Computed values

When SrPd<sub>5</sub> [#191] is calculated with PET-OMAD-S (machine-learned potential), the lowest Γ-point phonon frequency excluding acoustic modes (imaginary reported as negative) is 66.05 1/cm, the average linear CTE at 300 K is 11.73 ppm/°C, the mode-averaged Grüneisen parameter at T = 300 K is 1.985, the constant-pressure heat capacity at 300 K is 146.70 J/(mol K) and the entropy at 298.15 K is 230.58 J/(mol K).
We ran r²SCAN on BaCoN<sub>3</sub> [#63] and found that its energy above the ground-state hull is 19 meV per atom, its E<sub>coh</sub> is 4.62 eV atom⁻¹, its DOS(E<sub>F</sub>) is 0.19 per eV per atom, its bare Sommerfeld coefficient is 2.20 mJ/(mol K²) and its density ρ is 5.31 g/cc.
When CoSi (B20, P213) is measured, the Sommerfeld coefficient is 1.1 mJ/(mol K²). When CoSi [#62] is calculated with r²SCAN+DMFT at 600 K with a fixed double counting, paramagnetic, the gap in the paramagnetic DMFT spectral function is 0.0 eV, the DMFT mass enhancement is 1.42, the DMFT Sommerfeld coefficient per mole of formula units is 3.7 mJ/(mol K²), the maximum DMFT instantaneous local moment √⟨m_z²⟩ is 1.31 μB and the maximum persistent local magnetic moment along one axis in the paramagnetic state (DMFT) is 0.16 μB.
When TlCa3I8 [R-3m] is calculated with r²SCAN+rVV10, the energy above the ground-state hull is 38 meV per atom, the E<sub>coh</sub> is 3.19 eV atom⁻¹, the DOS(E<sub>F</sub>) is 0.33 per eV per atom, the bare Sommerfeld coefficient is 9.2 mJ/(mol K²), the density ρ is 4.59 g/cc and the ΔH<sub>f</sub> (incl. SOC) is -1.452 eV atom⁻¹.
When NbZn [#129] is calculated with PBEsol+DMFT, the coefficient of the T-linear term in the electronic heat capacity is 5.170 mJ/(mol K²).
When Na<sub>4</sub>Bi<sub>3</sub>MnSe<sub>8</sub> [#166] is calculated with r²SCAN+rVV10, the energy above the ground-state hull is 34 meV per atom, the E<sub>coh</sub> is 3.19 eV atom⁻¹, the DOS(E<sub>F</sub>) is 0.23 per eV per atom, the bare Sommerfeld coefficient is 8.8 mJ/(mol K²), the density ρ is 5.78 g/cc and the ΔH<sub>f</sub> (incl. SOC) is -0.805 eV atom⁻¹.
We ran r²SCAN on Li(O<sub>2</sub>)<sub>4</sub> [#166] and found that its C<sub>v</sub>(50 K) is 54.0 J/(mol K), its C<sub>v</sub>(100 K) is 117.0 J/(mol K), its C<sub>v</sub>(200 K) is 164.7 J/(mol K), its C<sub>v</sub>(298 K) is 180.0 J/(mol K), its C<sub>v</sub>(600 K) is 201.6 J/(mol K) and its C<sub>v</sub>(1000 K) is 214.2 J/(mol K).
When Nb<sub>2</sub>PdSi<sub>2</sub> [#71] is calculated with PBEsol+DMFT, the coefficient of the T-linear term in the electronic heat capacity is 4.195 mJ/(mol K²).
We ran PBEsol+DMFT on a Sc<sub>3</sub>RhCo<sub>2</sub>(110) slab [#123] (slab thickness = 8.8 Å) and found that its coefficient of the T-linear term in the electronic heat capacity is 18.456 mJ/(mol K²).
We ran PBEsol+DMFT on the (100) surface of TiCo [Pnma] (5.2 Å film) and found that its coefficient of the T-linear term in the electronic heat capacity is 2.718 mJ/(mol K²).
We ran PBEsol+DMFT on TiNbAlC [P-6m2] and found that its coefficient of the T-linear term in the electronic heat capacity is 3.536 mJ/(mol K²).
When Li<sub>3</sub>ScPd<sub>4</sub> [#229] is calculated with GGA-PBEsol, the average linear CTE at 300 K is 16.31 ppm/°C, the mode-averaged Grüneisen parameter at T = 300 K is 1.792, the constant-pressure heat capacity at 300 K is 182.72 J/(mol K) and the entropy at 298.15 K is 239.84 J/(mol K).
We ran r²SCAN+rVV10 on AgCdAlTe3 [Cm] and found that its vib. entropy (50 K) is 57.0 J/(mol K), its vib. entropy (100 K) is 120.6 J/(mol K), its vib. entropy (200 K) is 207.0 J/(mol K), its vib. entropy (298 K) is 263.4 J/(mol K), its vib. entropy (600 K) is 365.4 J/(mol K) and its vib. entropy (1000 K) is 441.0 J/(mol K).
We ran PBEsol+DMFT on the (11-20) surface of Co2AgAl [P-6m2] (6.7 Å film) and found that its coefficient of the T-linear term in the electronic heat capacity is 57.92 mJ/(mol K²).
We ran PBEsol+DMFT on NbPt<sub>2</sub> [#227] and found that its coefficient of the T-linear term in the electronic heat capacity is 10.323 mJ/(mol K²).
When Rb<sub>3</sub>In<sub>2</sub>Bi<sub>3</sub> [#63] is calculated with r²SCAN+rVV10, the energy above the ground-state hull is 14 meV per atom, the E<sub>coh</sub> is 2.36 eV atom⁻¹, the DOS(E<sub>F</sub>) is 0.06 per eV per atom, the bare Sommerfeld coefficient is 1.12 mJ/(mol K²), the density ρ is 6.05 g/cc and the ΔH<sub>f</sub> (incl. SOC) is -0.441 eV atom⁻¹.
We ran r²SCAN+rVV10 on Cs2WS4 [Pnma] and found that its vib. entropy (50 K) is 63.0 J/(mol K), its vib. entropy (100 K) is 133.0 J/(mol K), its vib. entropy (200 K) is 225.4 J/(mol K), its vib. entropy (298 K) is 287.0 J/(mol K), its vib. entropy (600 K) is 403.2 J/(mol K) and its vib. entropy (1000 K) is 491.4 J/(mol K).
We ran r²SCAN on CeTh<sub>5</sub>N<sub>6</sub> [#12] and found that its energy above the ground-state hull is 0.0 meV per atom, its E<sub>coh</sub> is 6.94 eV atom⁻¹, its DOS(E<sub>F</sub>) is 0.48 per eV per atom, its bare Sommerfeld coefficient is 13.7 mJ/(mol K²), its density ρ is 11.15 g/cc and its ΔH<sub>f</sub> (incl. SOC) is -1.731 eV atom⁻¹.
When a MgNi<sub>2</sub>Al(110) slab [#225] (slab thickness = 4.1 Å) is calculated with PBEsol+DMFT, the coefficient of the T-linear term in the electronic heat capacity is 7.536 mJ/(mol K²).
We ran r²SCAN+U on Mg<sub>2</sub>FeTeO<sub>6</sub> [#1] and found that its vib. entropy (50 K) is 6 J/(mol K), its vib. entropy (100 K) is 30 J/(mol K), its vib. entropy (200 K) is 98 J/(mol K), its vib. entropy (298 K) is 163 J/(mol K), its vib. entropy (600 K) is 310 J/(mol K) and its vib. entropy (1000 K) is 431 J/(mol K).
We ran PBEsol+DMFT on TiCoCu<sub>2</sub> [#123] and found that its coefficient of the T-linear term in the electronic heat capacity is 22.720 mJ/(mol K²).
When Ca2Rh4Sn3Sb [P-4m2] is calculated with r²SCAN, the energy above the ground-state hull is 33 meV per atom, the E<sub>coh</sub> is 4.49 eV atom⁻¹, the DOS(E<sub>F</sub>) is 0.46 per eV per atom, the bare Sommerfeld coefficient is 10.9 mJ/(mol K²), the density ρ is 7.54 g/cc and the ΔH<sub>f</sub> (incl. SOC) is -0.664 eV atom⁻¹.
We ran r²SCAN+U on LiNiCo<sub>2</sub>F<sub>8</sub> [#65] and found that its energy above the ground-state hull is 16 meV per atom, its DOS(E<sub>F</sub>) is 0.52 per eV per atom, its bare Sommerfeld coefficient is 14.8 mJ/(mol K²) and its density ρ is 4.25 g/cc.
When CaLa<sub>5</sub>Ag<sub>4</sub> [#123] is calculated with r²SCAN, the energy above the ground-state hull is 42 meV per atom, the E<sub>coh</sub> is 3.51 eV atom⁻¹, the DOS(E<sub>F</sub>) is 0.95 per eV per atom, the bare Sommerfeld coefficient is 22.4 mJ/(mol K²) and the density ρ is 6.33 g/cc.